DFT results

According to r2SCAN+rVV10 shifted to the HSE06 gap, Al2SbP in I-42d has a calculated optical absorption onset relative to E$_g$ of 1.04 eV, a direct absorption edge (α = 10 μm⁻¹) of 3.28 eV, an optical absorption coefficient for vertical transitions at a wavelength of 589 nm of 0.011 per μm and an ideal PCE at 0.5 μm absorber thickness (direct transitions only) of 4.5 %.
According to r2SCAN+rVV10 shifted to the HSE06 gap, C$_{10}$H$_5$F$_3$N$_4$S in P$\bar{1}$ has a calculated optical absorption onset relative to E$_g$ of 0.09 eV, a direct absorption edge (α = 10 μm⁻¹) of 3.50 eV, an optical absorption coefficient for vertical transitions at a wavelength of 589 nm of 0.00 per μm and an ideal PCE at 0.5 μm absorber thickness (direct transitions only) of 2.3 %.